η-Nb3Ni2Si was studied in r2SCAN meta-GGA, where its energy above hull equals 56 meV/atom, its cohesive energy equals 5.97 eV/atom, its states at Fermi level equals 0.71 per eV per atom, its unenhanced Sommerfeld coefficient equals 10.08 mJ/(mol K²) and its density equals 8.12 g/cm³.
Within r2SCAN meta-GGA, Mn2Ni5Pt [Pbam] is found to have an energy above hull of 18 meV/atom, a cohesive energy of 4.70 eV/atom, a states at Fermi level of 0.43 per eV per atom, an unenhanced Sommerfeld coefficient of 8.00 mJ/(mol K²), a density of 10.45 g/cm³ and a formation energy with spin-orbit coupling of -0.271 eV/atom.
Ni5Rh6Pt [Cmmm] was studied in r2SCAN meta-GGA, where its energy above hull equals 54 meV/atom, its cohesive energy equals 5.11 eV/atom, its states at Fermi level equals 1.12 per eV per atom, its unenhanced Sommerfeld coefficient equals 31.7 mJ/(mol K²), its density equals 11.93 g/cm³ and its formation energy with spin-orbit coupling equals 0.022 eV/atom.
Pd2RhSb [F-43m] was studied in r2SCAN meta-GGA, where its energy above hull equals 78 meV/atom, its cohesive energy equals 4.36 eV/atom, its states at Fermi level equals 0.57 per eV per atom, its unenhanced Sommerfeld coefficient equals 5.44 mJ/(mol K²), its density equals 11.46 g/cm³ and its formation energy with spin-orbit coupling equals -0.302 eV/atom.
CoNi3Si8 [Pm-3m] was studied in r2SCAN meta-GGA, where its energy above hull equals 0.0 meV/atom, its cohesive energy equals 5.07 eV/atom, its states at Fermi level equals 0.14 per eV per atom, its unenhanced Sommerfeld coefficient equals 4.0 mJ/(mol K²) and its density equals 4.98 g/cm³.
Within r2SCAN meta-GGA, MgIr3B [P-62m] is found to have an energy above hull of 10 meV/atom, a cohesive energy of 6.24 eV/atom, a states at Fermi level of 0.55 per eV per atom, an unenhanced Sommerfeld coefficient of 6.50 mJ/(mol K²), a density of 15.19 g/cm³ and a formation energy with spin-orbit coupling of -0.383 eV/atom.
Within r2SCAN meta-GGA, Sc3Te2S2 [C2/m] is found to have an energy above hull of 51 meV/atom, a cohesive energy of 5.01 eV/atom, a states at Fermi level of 0.30 per eV per atom, an unenhanced Sommerfeld coefficient of 4.90 mJ/(mol K²), a density of 4.52 g/cm³ and a formation energy with spin-orbit coupling of -1.790 eV/atom.
Within r2SCAN meta-GGA, V2Os3Si2 [R3m] is found to have an energy above hull of 10 meV/atom, a cohesive energy of 6.59 eV/atom, a states at Fermi level of 0.05 per eV per atom, an unenhanced Sommerfeld coefficient of 0.77 mJ/(mol K²), a density of 12.2 g/cm³ and a formation energy with spin-orbit coupling of -0.426 eV/atom.
SrMgSn [P6_3mc] was studied in r2SCAN meta-GGA, where its energy above hull equals 51 meV/atom, its cohesive energy equals 2.87 eV/atom, its states at Fermi level equals 0.05 per eV per atom, its unenhanced Sommerfeld coefficient equals 0.39 mJ/(mol K²), its density equals 4.28 g/cm³ and its formation energy with spin-orbit coupling equals -0.617 eV/atom.
Within r2SCAN meta-GGA, La2PdSn [Amm2] is found to have an energy above hull of 77 meV/atom, a cohesive energy of 4.64 eV/atom, a states at Fermi level of 0.41 per eV per atom, an unenhanced Sommerfeld coefficient of 3.84 mJ/(mol K²), a density of 7.11 g/cm³ and a formation energy with spin-orbit coupling of -0.840 eV/atom.
Zr5Ni2Sb [I4/mcm] was studied in r2SCAN meta-GGA, where its energy above hull equals 79 meV/atom, its cohesive energy equals 5.50 eV/atom, its states at Fermi level equals 0.87 per eV per atom, its unenhanced Sommerfeld coefficient equals 16.48 mJ/(mol K²), its density equals 7.23 g/cm³ and its formation energy with spin-orbit coupling equals -0.459 eV/atom.
SrLa2Mg3 [P4/mmm] was studied in r2SCAN meta-GGA, where its energy above hull equals 23 meV/atom, its cohesive energy equals 2.56 eV/atom, its states at Fermi level equals 0.84 per eV per atom, its unenhanced Sommerfeld coefficient equals 11.82 mJ/(mol K²) and its density equals 3.64 g/cm³.
FeTa2S5 [Cmcm] was studied in r2SCAN+rVV10, where its energy above hull equals 60 meV/atom, its cohesive energy equals 5.64 eV/atom, its states at Fermi level equals 0.10 per eV per atom, its unenhanced Sommerfeld coefficient equals 1.84 mJ/(mol K²), its density equals 6.07 g/cm³ and its formation energy with spin-orbit coupling equals -1.015 eV/atom.
Within r2SCAN+rVV10, SrVP [P4/nmm] is found to have an energy above hull of 103 meV/atom, a cohesive energy of 4.41 eV/atom, a states at Fermi level of 0.20 per eV per atom, an unenhanced Sommerfeld coefficient of 1.41 mJ/(mol K²) and a density of 3.95 g/cm³.
CoPd2Sn6 [P2_1/c] was studied in r2SCAN meta-GGA, where its energy above hull equals 114 meV/atom, its cohesive energy equals 3.72 eV/atom, its states at Fermi level equals 0.44 per eV per atom, its unenhanced Sommerfeld coefficient equals 9.36 mJ/(mol K²), its density equals 8.55 g/cm³ and its formation energy with spin-orbit coupling equals -0.107 eV/atom.
Ti6Ru5Ga [Immm] was studied in r2SCAN meta-GGA, where its energy above hull equals 49 meV/atom, its cohesive energy equals 5.94 eV/atom, its states at Fermi level equals 0.30 per eV per atom, its unenhanced Sommerfeld coefficient equals 8.4 mJ/(mol K²) and its density equals 8.17 g/cm³.